r2SCAN gives the (210) surface of cubic BHf3N3Zr (Pm-3m) (HfZrN2 termination above Hf2BN and, on the other side, Hf2BN termination above HfZrN2) an average surface formation energy of 2.47 J/m^2 and a tensile surface stress averaged over both faces and all in-plane directions of 1.4 N/m. r2SCAN predicts that the (001) surface of tetragonal As2CaCo2 (I4/mmm) (As termination above 2 Co and, on the other side, Ca termination above As) has an average surface formation energy of 0.89 J/m^2 and a tensile surface stress averaged over both faces and all in-plane directions of 1.0 N/m. r2SCAN gives the (211) surface of Ta9NbO25 (I-4) (ending in O over O, TaO2 and TaO2 and, on the other side, ending in O over O, TaO2 and TaO) an average surface formation energy of 1.36 J/m^2 and a tensile surface stress averaged over both faces and all in-plane directions of 1.2 N/m. r2SCAN gives the (110) surface of cubic AlAs8Ga7 (F-43m) (Ga4As4 termination above Ga3AlAs4 and, on the other side, Ga3AlAs4 termination above Ga4As4) an average surface formation energy of 0.74 J/m^2 and a tensile surface stress averaged over both faces and all in-plane directions of 0.5 N/m. r2SCAN gives the (010) surface of orthorhombic KO10V4 (Cmcm) (2 O termination above KO2 and, on the other side, 2 O termination above 2 V and 2 O) an average surface formation energy of 0.72 J/m^2 and a tensile surface stress averaged over both faces and all in-plane directions of 0.8 N/m. r2SCAN gives the (111) surface of spinel Ni3O4 (Ni termination above Ni and 4 O and, on the other side, Ni termination above 4 O) an average surface formation energy of 1.54 J/m^2 and a tensile surface stress averaged over both faces and all in-plane directions of 0.2 N/m. r2SCAN gives the (10-12) surface of hexagonal As2AuCa2Pd (P-6m2) (PdAs termination above Ca and, on the other side, AuAs termination above Ca) an average surface formation energy of 0.81 J/m^2 and a tensile surface stress averaged over both faces and all in-plane directions of 0.5 N/m. r2SCAN predicts that the (110) surface of gamma′-Fe3NPd (FePdN termination above 2 Fe and, on the other side, 2 Fe termination above FePdN) has an average surface formation energy of 2.07 J/m^2 and a tensile surface stress averaged over both faces and all in-plane directions of 0.5 N/m. r2SCAN predicts that the (10-1) surface of Ge2TeS (P21/m) (ending in Ge over S and, on the other side, ending in Ge over Te) has an average surface formation energy of 0.17 J/m^2 and a tensile surface stress averaged over both faces and all in-plane directions of 0.3 N/m. r2SCAN predicts that the (010) surface of monoclinic Ni3O16P4Sn (Pm) (2 O termination above Ni2P2O4 and, on the other side, O termination above O and NiSnP2O4) has an average surface formation energy of 0.54 J/m^2 and a tensile surface stress averaged over both faces and all in-plane directions of -0.4 N/m. r2SCAN predicts that the (111) surface of C15 Cr2Ta (3 Cr termination above Ta and, on the other side, Ta termination above Cr) has an average surface formation energy of 3.71 J/m^2 and a tensile surface stress averaged over both faces and all in-plane directions of 3.2 N/m. r2SCAN predicts that the (110) surface of orthorhombic CuF5PdRb (Imma) (RbF termination above 2 F and, on the other side, 2 F termination above CuPd) has an average surface formation energy of 0.42 J/m^2 and a tensile surface stress averaged over both faces and all in-plane directions of 0.1 N/m. r2SCAN predicts that the (001) surface of tetragonal AsPd5Tl (P4/mmm) (PdTl termination above 2 Pd and, on the other side, 2 Pd termination above As) has an average surface formation energy of 1.18 J/m^2 and a tensile surface stress averaged over both faces and all in-plane directions of 1.8 N/m. r2SCAN gives the (110) surface of triclinic S24Zr13 (P-1) (12 S termination above 12 Zr and, on the other side, Zr termination above 12 S) an average surface formation energy of 0.21 J/m^2 and a tensile surface stress averaged over both faces and all in-plane directions of -0.1 N/m. r2SCAN predicts that the (111) surface of C15b LaMgNi4 (half a layer of Mg termination above Ni and, on the other side, half a layer of Mg termination above 3 Ni) has an average surface formation energy of 1.50 J/m^2 and a tensile surface stress averaged over both faces and all in-plane directions of 1.4 N/m. r2SCAN predicts that the (001) surface of tetragonal EuRhSi3 (I4mm) (Rh termination above 2 Si and, on the other side, Eu termination above Si) has an average surface formation energy of 1.49 J/m^2 and a tensile surface stress averaged over both faces and all in-plane directions of 1.3 N/m. r2SCAN gives the (21-30) surface of hexagonal Na2O4Os (P-62m) (O termination above Na (out of NaOs), O, O (out of NaO2), NaOs and O and, on the other side, O termination above NaO (out of NaO2), O, Na, Os (out of NaOs) and O) an average surface formation energy of 0.52 J/m^2 and a tensile surface stress averaged over both faces and all in-plane directions of 0.3 N/m. r2SCAN predicts that the (100) surface of cubic B12Y (Fm-3m) (4 B termination above 4 B and, on the other side, YB4 termination above 4 B) has an average surface formation energy of 2.72 J/m^2 and a tensile surface stress averaged over both faces and all in-plane directions of 2.1 N/m. r2SCAN predicts that the (001) surface of Y4Rh3Zn (Pmmm) (ending in YRh over YRh and YRh and, on the other side, ending in YZn over YRh) has an average surface formation energy of 1.28 J/m^2 and a tensile surface stress averaged over both faces and all in-plane directions of 1.3 N/m. r2SCAN predicts that the (011) surface of Ta4Mn3Fe (Pmmm) (ending in TaMn over TaMn and TaFe and, on the other side, ending in TaMn over TaFe) has an average surface formation energy of 2.87 J/m^2 and a tensile surface stress averaged over both faces and all in-plane directions of 2.8 N/m. r2SCAN predicts that the (20-1) surface of monoclinic Ca3Ga2Ge4O14 (C2) (O termination above Ge and, on the other side, O termination above Ca and O) has an average surface formation energy of 1.06 J/m^2, an occupied surface-state energy relative to the VBM of 0.63 eV and a tensile surface stress averaged over both faces and all in-plane directions of -0.3 N/m. r2SCAN predicts that the (101) surface of tetragonal La5Ru2Sn (I4/mcm) (La termination above La and Ru and, on the other side, La termination above Ru) has an average surface formation energy of 0.74 J/m^2 and a tensile surface stress averaged over both faces and all in-plane directions of 0.6 N/m. r2SCAN gives the (001) surface of double perovskite Ca2MgO6W (Ca2O2 termination above 2 O and, on the other side, 2 O termination above MgW) an average surface formation energy of 1.36 J/m^2, an occupied surface-state energy relative to the VBM of 0.83 eV and a tensile surface stress averaged over both faces and all in-plane directions of 0.9 N/m. r²SCAN+U predicts that the (211) surface of cubic Al4Mn3O12Y (Im-3) (O termination above YAl (out of YMnAl2), O, O and O and, on the other side, O termination above MnAl (out of YMnAl2) and O) has an average surface formation energy of 1.85 J/m^2, an occupied surface-state energy relative to the VBM of 0.73 eV, a bulk CBM minus lowest unoccupied surface-state energy of 0.62 eV and a tensile surface stress averaged over both faces and all in-plane directions of 0.3 N/m. r2SCAN gives the (001) surface of orthorhombic GeNZr3 (Cmcm) (ZrGe termination above Zr and, on the other side, Zr termination above N) an average surface formation energy of 2.18 J/m^2 and a tensile surface stress averaged over both faces and all in-plane directions of 2.7 N/m. r2SCAN predicts that the (0001) surface of hexagonal AuGa5Sc3 (P-62m) (Sc3Au termination above 5 Ga and, on the other side, 5 Ga termination above Sc3Au) has an average surface formation energy of 1.65 J/m^2 and a tensile surface stress averaged over both faces and all in-plane directions of 2.0 N/m. r2SCAN gives the (001) surface of tetragonal Pd5Ti3 (P4/mmm) (Pd termination above Ti) an average surface formation energy of 1.95 J/m^2 and a tensile surface stress averaged over both faces and all in-plane directions of 3.4 N/m. r2SCAN predicts that the (100) surface of tetragonal Cu2O8Sr5 (I4/mmm) (Sr2O2 termination above Sr2O2 and, on the other side, SrCu2O4 termination above Sr2O2) has an average surface formation energy of 1.18 J/m^2, an occupied surface-state energy relative to the VBM of 0.42 eV, a bulk CBM minus lowest unoccupied surface-state energy of 0.27 eV and a tensile surface stress averaged over both faces and all in-plane directions of 1.0 N/m. r2SCAN gives the (110) surface of tetragonal B4HoNi (I4/mmm) (half a layer of B termination above B and Ho and, on the other side, half a layer of B termination above Ni) an average surface formation energy of 2.54 J/m^2 and a tensile surface stress averaged over both faces and all in-plane directions of 2.2 N/m. r2SCAN gives the (101) surface of tetragonal Au3MgPd4 (I4/mmm) (half a layer of Au termination above Pd, Au, Pd and Au and, on the other side, half a layer of Au termination above Pd and Mg) an average surface formation energy of 1.54 J/m^2 and a tensile surface stress averaged over both faces and all in-plane directions of 1.5 N/m. r2SCAN predicts that the (11-21) surface of hexagonal GeTi2 (P-62m) (TiGe termination above Ti and, on the other side, 2 Ge termination above 2 Ti) has an average surface formation energy of 1.96 J/m^2 and a tensile surface stress averaged over both faces and all in-plane directions of 2.0 N/m. r2SCAN gives the (110) surface of monoclinic Al2Cu2Se3Te (C2) (Te termination above Al and, on the other side, Cu termination above Se) an average surface formation energy of 0.45 J/m^2 and a tensile surface stress averaged over both faces and all in-plane directions of 0.2 N/m.